* dhcp Al (No. 194): r2SCAN meta-GGA volume of the conventional unit cell 63.63 Å³, number of atoms in the cell 4
* CaZn₃Al (No. 107): r2SCAN meta-GGA volume of the conventional unit cell 190.5 Å³, number of atoms in the cell 10